DFT results

Task: estimate the r2SCAN+rVV10 result for Rb2LiBaBr5 in Cmc21.
Answer: conventional cell volume 1251 Å³, number of formula units Z 4 and volume per atom 34.76 Å³